First-principles data

Task: estimate the r²SCAN+rVV10 result for rock-salt lanthanum antimonide.
Answer: interband ε2 (0.5 eV) 6.3, interband ε2 (0.75 eV) 12, interband ε2 (1 eV) 11, interband ε2 (1.25 eV) 12, interband ε2 (1.5 eV) 11 and interband ε2 (2 eV) 9.0

Task: estimate the r²SCAN and r²SCAN+rVV10 result for LaNaSe2 (space group R-3m).
Answer: static permittivity 13.4

Q: What does PBEsol give for Co8Fe (space group I4/mmm)?
A: The lattice constant a is 7.382 Å, the lattice constant c is 3.473 Å, the density is 9.253 g/cm³, the mean distance to the nearest neighbour is 2.430 Å, the shortest distance from Co to its first shell of neighbours is 2.423 Å and the longest distance from Co to its first shell of neighbours is 2.494 Å.

Q: What does r²SCAN+rVV10 give for amorphous Sb11Ge10Se79 (remark: a learned potential made the glass)?
A: The mean Born charge (Ge) is 2.42 e, the mean Born charge (Sb) is 2.69 e and the mean Born charge (Se) is -0.66 e.

Q: What does r²SCAN+rVV10 give for C18H14BrNO (space group P21)?
A: The energy above hull is 215 meV/atom, the cohesive energy is 5.21 eV/atom and the density is 1.65 g/cm³.

Task: estimate the r2SCAN result for BiIn7Rb2 (space group P-4m2).
Answer: mean Bader charge (Rb) 0.73 e, mean Bader charge (In) -0.15 e and mean Bader charge (Bi) -0.42 e

Task: estimate the r2SCAN result for V2NbAs3 (space group Pmc21).
Answer: energy of formation -0.65 eV/atom

Q: What does r²SCAN with HSE06 band edges give for P on Si's site in chalcopyrite CdSiAs2 (space group I-42d) (remark: further charges may be stable)?
A: The zero phonon line (hole capture at charge -1) is 1.12 eV and the classical barrier to nonradiative capture (hole capture at charge -1) is 0.01 eV.

Task: estimate the r2SCAN result for SnZn3Y2 (space group Pmm2).
Answer: electrons per atom (filled shells, Y 4d) 2.5, band centre from the Fermi level (filled shells, Y 4d) -1.99 eV, electrons per atom (filled shells, Zn 3d) 9.9, band centre from the Fermi level (filled shells, Zn 3d) -7.42 eV, electrons per atom (filled shells, Sn 5s) 1.4 and band centre from the Fermi level (filled shells, Sn 5s) -8.02 eV

Task: estimate the rev-vdW-DF2 result for Sb2Se (space group P4/nmm).
Answer: volume 28.6 Å³/atom

Q: What does PBEsol give for SbSiTe3 (space group R-3)?
A: The rise of the highest Raman-active line for 1% of linear compression is 1.11 cm⁻¹.

Task: estimate the r2SCAN result for Hf3Sn (space group I4/mmm).
Answer: plasma frequency 3.93 eV, rms Fermi velocity 4.93 ×10⁵ m/s, resistivity times mean free path 16.4 ×10⁻¹⁶ Ω m², lowest plasma frequency 3.48 eV, highest plasma frequency 4.14 eV and resistivity times mean free path along best axis 15.6 ×10⁻¹⁶ Ω m²